DFT results

1. MnRh2Al (Fm-3m): PBEsol cell volume V 211.5 Å³, number of atoms in the cell 16
2. Th2Ru3Ir3B4 (Cmmm): r2SCAN cell volume V 327.4 Å³, number of atoms in the cell 24, volume per atom 13.64 Å³
3. CrSn (P213): PBEsol (remark: not the ground state) cell volume V (Z = 4) 134.1 Å³, volume per atom 16.76 Å³
4. TiS (P-6m2): r2SCAN cell volume V 29.72 Å³, number of atoms in the cell 2, volume per atom 14.86 Å³
5. Ga2HfSe4 (P3m1): r2SCAN cell volume V 184.5 Å³, number of formula units Z 1
6. TaVCN (P3m1): PET-OMat-S (machine-learned potential) cell volume V 40.47 Å³, number of formula units Z 1
7. Sr7Si21N32 (Cm): r2SCAN cell volume V (Z = 2) 1451 Å³
8. B4 MgS: MACE-MPA-0 (machine-learned potential) cell volume V 92.77 Å³, number of formula units Z 2
9. TiSiC2 (R3m): PET-MAD-S 1.6+D3(BJ) (machine-learned potential) cell volume V (hexagonal axes, 12 atoms) 138.5 Å³
10. IrSi (P63mc): PBEsol cell volume V 74.99 Å³, number of atoms in the cell 4
11. LaNiO3 (P4/mbm): r2SCAN+U cell volume V (Z = 2) 113.2 Å³
12. HfMoAs (Pnma): r2SCAN cell volume V (Z = 4) 203.3 Å³